Computed values

| Formula | Space group | Functional | Remark | Result |
|---|---|---|---|---|
| NaRuAs | #129 | r2SCAN meta-GGA | - | magnetic moment 0.00 μB per formula unit |
| BaGe2P2 | #105 | r2SCAN meta-GGA | - | net magnetic moment per formula unit 0.00 μB |
| SrIrRhO6 | #163 | r2SCAN meta-GGA | other calculations of this phase find no net moment | magnetic moment 2.02 μB/formula unit |
| Na6Ti2MnF18 | #164 | r2SCAN meta-GGA | another spin order may be lower | net magnetic moment per formula unit 3.00 μB |
| K3In4Bi4 | #139 | r²SCAN+rVV10 | - | magnetic moment 0.00 μB/formula unit |
| ZnMnO3 | I4/mcm | HSE06 hybrid DFT | - | magnetic moment 0.00 μB/formula unit |
| Y2BrCl5 | Pm | r²SCAN+rVV10 | - | magnetic moment per formula unit 0.00 μB |
| MnFe2Ge2 | Pmma | r2SCAN meta-GGA | - | magnetic moment 0.00 μB per formula unit |
| LaFe2H7 | #51 | r2SCAN meta-GGA | - | magnetic moment 0.37 μB per formula unit |
| UGeSe | #139 | HISS | other calculations of this phase find no net moment | net moment 2.44 μB per formula unit |
| LiNb2O5 | #63 | r2SCAN meta-GGA | - | net magnetic moment per formula unit 0.00 μB |
| Na2Sc3Cu4Sn4 | #166 | r²SCAN+rVV10 | - | magnetic moment 0.00 μB per formula unit |
| MnGe | P6/mmm | r²SCAN+rVV10 | - | net moment per formula unit 2.21 μB |
| MoO(PO4) | #85 | r²SCAN+U+rVV10 | - | magnetic moment 1.00 μB per formula unit |
| Y2CuCoO6 | P21/m | r²SCAN+U | - | total magnetic moment per formula unit 0.00 μB |
| Ba3TeO4Cl2 | #38 | r2SCAN meta-GGA | - | net magnetic moment 0.00 μB/formula unit |
| Ba2La2NbAs5 | #2 | r2SCAN meta-GGA | - | total magnetic moment 0.00 μB per formula unit |
| CsMnSb2 | I4/mmm | r²SCAN+rVV10 | - | total spin moment per formula unit 0.00 μB |
| RbNbMo2Te3 | P21/m | r2SCAN meta-GGA | - | magnetic moment 0.00 μB per formula unit |
| MnTa2Fe | P4/mmm | DFT (PBE) | - | magnetic moment 0.71 μB/formula unit |
| Pt6Cu5 | #1 | r2SCAN meta-GGA | - | magnetic moment per formula unit 0.00 μB |
| FeTi2O6 | #70 | r²SCAN+U | - | net moment 0.00 μB/formula unit |
| RhBiSb | P21/c | rev-vdW-DF2 | - | magnetic moment 0.00 μB per formula unit |
| Ba2ZnSi2O7 | #15 | r²SCAN+rVV10 | - | net magnetic moment 0.00 μB/formula unit |
| TcSb | #62 | r²SCAN+rVV10 | - | total spin moment 0.00 μB per formula unit |
| K3BP2 | P21/c | r²SCAN+rVV10 | - | net magnetic moment per formula unit 0.00 μB |
| RbSrBi | #129 | r²SCAN+rVV10 | - | magnetic moment 0.00 μB per formula unit |
| MoVS2Se2 | #187 | DFT-LDA | - | net moment 0.42 μB/formula unit |
| SrCdO2 | I41/amd | HSE06 hybrid DFT | - | net magnetic moment 0.00 μB/formula unit |
| LiCuF4 | #14 | r²SCAN+rVV10 | - | total magnetic moment 0.00 μB per formula unit |
| Ru3Si | Fm-3m | DFT-LDA | - | total magnetic moment per formula unit 0.88 μB |
| LaBi7Se12 | #11 | r²SCAN+rVV10 | - | net magnetic moment 0.00 μB/formula unit |